monoclinic K2YNpSe4 in P2/m | r²SCAN+rVV10 | Vzz(Y): 1.28 ×10²¹ V/m² | EFG asymmetry parameter η at the Y site: 0.02
tetragonal Sr2Ir4AlGe3 in P-4m2 | r2SCAN | Vzz(Sr): 1.44 ×10²¹ V/m² | EFG asymmetry parameter η at the Sr site: 0.21 | absolute value of eQV_zz/h at the strontium nucleus: 10.6 MHz | max. NQR freq. (Sr): 1.76 MHz | Vzz(Al): -0.68 ×10²¹ V/m² | EFG asymmetry parameter η at the Al site: 0.00
rhombohedral Na4Y3PaSe8 in R-3m | r²SCAN+rVV10 | Vzz(Y): -0.76 ×10²¹ V/m² | EFG asymmetry parameter η at the Y site: 0.87
Ba2YPuO6 in I4/m | r²SCAN+U | Vzz(Ba): -9.45 ×10²¹ V/m² | EFG asymmetry parameter η at the Ba site: 0.00 | absolute value of eQV_zz/h at the barium nucleus: 54.0 MHz | max. NQR freq. (Ba): 27.0 MHz | Vzz(Y): -0.174 ×10²¹ V/m² | EFG asymmetry parameter η at the Y site: 0.05
rhombohedral CaCoGa2 in R-3m | r2SCAN | Vzz(Ca): -1.09 ×10²¹ V/m² | EFG asymmetry parameter η at the Ca site: 0.02 | absolute value of eQV_zz/h at the calcium nucleus: 1.08 MHz | max. NQR freq. (Ca): 0.231 MHz | Vzz(Co): 4.37 ×10²¹ V/m² | EFG asymmetry parameter η at the Co site: 0.30
orthorhombic Ca2InBr5 in Cmcm | r²SCAN+rVV10 | Vzz(Ca): 0.86 ×10²¹ V/m² | EFG asymmetry parameter η at the Ca site: 0.41 | absolute value of eQV_zz/h at the calcium nucleus: 0.848 MHz | max. NQR freq. (Ca): 0.179 MHz | Vzz(In): 3.95 ×10²¹ V/m² | EFG asymmetry parameter η at the In site: 0.51
Rb4NpPu3O12 in I4/mmm | r²SCAN+U | Vzz(Rb): 1.01 ×10²¹ V/m² | EFG asymmetry parameter η at the Rb site: 0.71 | absolute value of eQV_zz/h at the rubidium nucleus: 3.25 MHz | max. NQR freq. (Rb): 1.76 MHz
orthorhombic LiIrB in Fddd | r2SCAN | Vzz(Li): 0.27 ×10²¹ V/m² | EFG asymmetry parameter η at the Li site: 0.20 | absolute value of eQV_zz/h at the lithium nucleus: 0.259 MHz | max. NQR freq. (Li): 0.130 MHz | Vzz(B): -1.21 ×10²¹ V/m² | EFG asymmetry parameter η at the B site: 0.95
YCo2RuGa4 in R-3m | r2SCAN | Vzz(Ru): -3.27 ×10²¹ V/m² | EFG asymmetry parameter η at the Ru site: 0.18 | absolute value of eQV_zz/h at the ruthenium nucleus: 36.4 MHz | max. NQR freq. (Ru): 10.8 MHz
Hf2ZrGa4 in I4/mmm | r2SCAN | Vzz(Hf): -15.6 ×10²¹ V/m² | EFG asymmetry parameter η at the Hf site: 0.00 | absolute value of eQV_zz/h at the hafnium nucleus: 1271 MHz | max. NQR freq. (Hf): 272 MHz | Vzz(Zr): 11.2 ×10²¹ V/m² | EFG asymmetry parameter η at the Zr site: 0.00
Nb3TeBr4Cl3 in P3m1 | r²SCAN+rVV10 | Vzz(Nb): -8.39 ×10²¹ V/m² | EFG asymmetry parameter η at the Nb site: 0.13 | absolute value of eQV_zz/h at the niobium nucleus: 64.9 MHz | max. NQR freq. (Nb): 10.8 MHz | Vzz(Te): -2.60 ×10²¹ V/m² | EFG asymmetry parameter η at the Te site: 0.00
tetragonal LaNiCuAs2 in I-4m2 | r2SCAN | Vzz(La): 1.65 ×10²¹ V/m² | EFG asymmetry parameter η at the La site: 0.00 | absolute value of eQV_zz/h at the lanthanum nucleus: 8.22 MHz | max. NQR freq. (La): 1.76 MHz | Vzz(Ni): 1.40 ×10²¹ V/m² | EFG asymmetry parameter η at the Ni site: 0.00
hexagonal TaRu3 in P-6m2 | r2SCAN | Vzz(Ta): -10.9 ×10²¹ V/m² | EFG asymmetry parameter η at the Ta site: 0.00 | absolute value of eQV_zz/h at the tantalum nucleus: 833 MHz | max. NQR freq. (Ta): 179 MHz
rhombohedral ScTi6Ge4 in R-3m | r2SCAN | Vzz(Sc): -3.66 ×10²¹ V/m² | EFG asymmetry parameter η at the Sc site: 0.00 | absolute value of eQV_zz/h at the scandium nucleus: 19.5 MHz | max. NQR freq. (Sc): 4.17 MHz | Vzz(Ti): -3.78 ×10²¹ V/m² | EFG asymmetry parameter η at the Ti site: 0.37
Ba3AuN in P21/m | r²SCAN+rVV10 | Vzz(N): -0.27 ×10²¹ V/m² | absolute value of eQV_zz/h at the nitrogen nucleus: 0.135 MHz | max. NQR freq. (N): 0.106 MHz
monoclinic RbTlCdI4 in P21/m | r²SCAN+rVV10 | Vzz(Rb): -1.87 ×10²¹ V/m² | EFG asymmetry parameter η at the Rb site: 0.64 | absolute value of eQV_zz/h at the rubidium nucleus: 6.03 MHz | max. NQR freq. (Rb): 3.22 MHz | Vzz(Tl): -4.11 ×10²¹ V/m² | EFG asymmetry parameter η at the Tl site: 0.74
orthorhombic Pd3In in Pmmn | r2SCAN | Vzz(In): -1.46 ×10²¹ V/m² | EFG asymmetry parameter η at the In site: 0.08 | absolute value of eQV_zz/h at the indium nucleus: 27.3 MHz | max. NQR freq. (In): 4.55 MHz
monoclinic ScPd2Si3 in C2/m | r2SCAN | Vzz(Sc): 0.71 ×10²¹ V/m² | EFG asymmetry parameter η at the Sc site: 0.33 | absolute value of eQV_zz/h at the scandium nucleus: 3.80 MHz | max. NQR freq. (Sc): 0.805 MHz
monoclinic AmPO4 in P21/c | r2SCAN | Vzz(P): -0.88 ×10²¹ V/m² | EFG asymmetry parameter η at the P site: 0.42
orthorhombic Ni4GaGe3 in Pmc21 | r2SCAN | Vzz(Ga): 6.88 ×10²¹ V/m² | EFG asymmetry parameter η at the Ga site: 0.96 | absolute value of eQV_zz/h at the gallium nucleus: 28.5 MHz | max. NQR freq. (Ga): 16.3 MHz
orthorhombic Ra2UO4 in Pbam | r²SCAN+U | Vzz(Ra): -32.5 ×10²¹ V/m² | EFG asymmetry parameter η at the Ra site: 0.26
orthorhombic RbNa2TiF6 in Pnnm | r²SCAN+U | Vzz(Rb): -11.0 ×10²¹ V/m² | EFG asymmetry parameter η at the Rb site: 0.30 | absolute value of eQV_zz/h at the rubidium nucleus: 35.5 MHz | max. NQR freq. (Rb): 18.0 MHz | Vzz(Na): -1.04 ×10²¹ V/m² | EFG asymmetry parameter η at the Na site: 0.89
orthorhombic Hf6MnRu5 in Immm | r2SCAN | Vzz(Mn): -0.76 ×10²¹ V/m² | EFG asymmetry parameter η at the Mn site: 0.47 | absolute value of eQV_zz/h at the manganese nucleus: 6.05 MHz | max. NQR freq. (Mn): 1.75 MHz
orthorhombic Pd6Cu5Se in Immm | r2SCAN | Vzz(Se): -1.83 ×10²¹ V/m² | EFG asymmetry parameter η at the Se site: 0.14